First-principles data

r2SCAN+SOC run on VSnO2 [R-3m] (remark: other calculations of this phase find no net moment) finished: total magnetic moment per formula unit = 1.98 μB
r2SCAN run on Ti2IrIn [P4/mmm] finished: net magnetic moment = 0.00 μB per formula unit
LDA run on WCoGe [P-62m] (remark: another spin order may be lower) finished: total magnetic moment = 0.54 μB per formula unit
PBEsol run on Fe2Co [C2/m] finished: total spin moment per formula unit = 6.87 μB
PBEsol+SOC run on Np2NSb [R-3m] (remark: another spin order may be lower) finished: total magnetic moment = 6.14 μB per formula unit
WC run on Co2AgPd [P2/m] (remark: another spin order may be lower) finished: net moment per formula unit = 3.85 μB
PBE run on Sc3CoB4 [Immm] finished: total magnetic moment = 0.00 μB/formula unit
BEEF-vdW run on LiAgBa2Br6 [C2/m] finished: magnetic moment = 0.00 μB/formula unit
LDA (VWN) run on iron(II) sulfide [Fm-3m] (remark: not the ground state) finished: net magnetic moment = 2.49 μB/formula unit
r2SCAN run on FeRh6Pt2 [P42/mnm] finished: total spin moment = 0.00 μB/formula unit
r2SCAN+D4 run on Hf2Se3S3 [Pm] finished: net magnetic moment per f.u. = 0.00 Bohr magnetons
r2SCAN+U run on CaFe11O16 [Pm] finished: magnetic moment = 26.00 μB/formula unit
r2SCAN+rVV10 run on Hg2GeSe4 [Pc] finished: total spin moment per formula unit = 0.00 μB
r2SCAN+rVV10 run on Ti3SnO [Cmcm] finished: total magnetic moment = 0.00 μB per formula unit
r2SCAN run on FeOsAs4 [P2/m] finished: magnetic moment = 0.00 μB per formula unit
r2SCAN run on AgTlRuF6 [F-43m] (remark: another spin order may be lower) finished: total magnetic moment = 2.00 μB per formula unit
PBEsol run on PtNi7 [P-6m2] (remark: another spin order may be lower) finished: magnetic moment per formula unit = 4.83 μB
r2SCAN+rVV10 run on CuGaTeSe [Cc] finished: magnetic moment = 0.00 μB/formula unit
PBE run on LaSbSe [P4/nmm] finished: net moment = 0.00 μB/formula unit
r2SCAN run on Co2Ni5Pd [Pbam] finished: magnetic moment = 8.01 μB/formula unit
r2SCAN+rVV10 run on Y2MoO7 [P-1] finished: magnetic moment per formula unit = 0.00 μB
r2SCAN+rVV10 run on Cd2GeTe4 [I-4] finished: total magnetic moment = 0.00 μB/formula unit
r2SCAN run on Y12Co35PtB24 [Cmmm] (remark: the magnetic order is undecided) finished: total magnetic moment = 1.60 μB per formula unit
r2SCAN+U run on MnTaWO6 [P42nm] finished: total magnetic moment = 0.00 μB per formula unit
r2SCAN run on NiIr2Ga3 [P-3m1] finished: total magnetic moment = 0.00 μB per formula unit
r2SCAN+U run on BaSrMn2O6 [P63/mmc] finished: total magnetic moment per formula unit = 0.00 μB
r2SCAN+U run on Ca2CrMoO6 [P21/c] finished: total magnetic moment = 0.00 μB per formula unit
AM05 run on RuCo4Ni3 [Pmm2] (remark: another spin order may be lower) finished: total magnetic moment = 7.04 μB per formula unit
r2SCANh run on PbZn11Mo12O48 [C2] finished: total spin moment per formula unit = 0.00 μB
r2SCAN+D4 run on WTeO6 [R-3] finished: net magnetic moment = 0.00 μB per formula unit
PBEsol run on GdAgOSe [I41md] (remark: another spin order may be lower) finished: total spin moment per formula unit = 7.0 μB
optB88-vdW run on MnAg2 [P4/nmm] (remark: not the ground state) finished: total spin moment per formula unit = 3.40 μB